Ti4SiB (P4/mcc, #124)
functional: r²SCAN
mean atoms-in-molecules (AIM) charge on Ti: 0.86 e
mean atoms-in-molecules (AIM) charge on Si: -1.59 e
mean atoms-in-molecules (AIM) charge on B: -1.85 e